Compound & Theory & Remark & Electronic dielectric constant & Static dielectric constant (electronic + ionic) \\
\hline
amorphous Hf74Al18La8 oxynitride with 25% N & r²SCAN+rVV10 & a learned potential made the glass & 4.82 & 20.0 \\
TiO2-MgO glass (49 mol% MgO, balance TiO2) & r²SCAN+rVV10 & a learned potential made the glass & 4.25 & 20.9 \\